Computed values

double perovskite Sr2LuBiO6(010) surface / r²SCAN+rVV10 / surface energy per unit area 1.48 J m-2
cubic Y-Pt-Pd-In compound YPtPdIn in F-43m / r2SCAN / lowest q = 0 optical phonon frequency ν_opt (minus sign if imaginary) 66.97 cm^-1
TiCuGaGe in P4/nmm / r2SCAN / modulus of elasticity in shear 73.5 GPa / Young's modulus of elasticity 184 GPa / Poisson's ratio 0.25 / density 7.14 g/cm³ / bulk modulus under hydrostatic loading 122 GPa / elastic anisotropy index Aᵁ 0.27
tetragonal Sc-Pd-Ga compound Sc5PdGa4(110) surface in P4/mmm, 4.7 Å thick film / PBEsol / surface energy per unit area 1.38 J m-2
CuAu-ordered CuInTe2 / HSE06 / calculated minimum direct energy gap 0.85 eV / calculated Eg^SOC 0.61 eV / density 5.89 g/cm³ / decomposition energy (negative if stable) -63 meV atom⁻¹ [measured: CuInTe2 (I-42d): band gap = 0.97 eV (single crystal, 300 K, direct, n-type, In-annealed, optical absorption); CuInTe2 (chalcopyrite, I-42d): band gap = 0.95 eV (298 K), density = 6.1 g/cm³]
rhombohedral scandium indium nitride (Sc2InN) in R-3m / r2SCAN / absorption cross section per particle volume (C_abs/V) for a small sphere immersed in water, 400 to 700 nm 18 μm²/μm³ / absorption cross section per particle volume (C_abs/V) for a small sphere immersed in water, 700 to 1350 nm 6.7 μm²/μm³
GdVO4 (100)/Rb2PtS2 (011) heterojunction / r²SCAN+rVV10 with HSE06 band edges (remark: 4f levels left out) / valence band discontinuity ΔEv (positive if higher in GdVO4) -3.17 eV / conduction band discontinuity ΔEc (positive if higher in GdVO4) -1.12 eV
tetragonal strontium nickel tin germanide (SrNiSn2Ge) in I4mm / PBEsol+DMFT / highest long-lived on-site d-electron moment in the paramagnetic (PM) phase 0.042 μB / maximum instantaneous local moment of a d shell 0.943 μB / quasiparticle mass renormalisation 1.069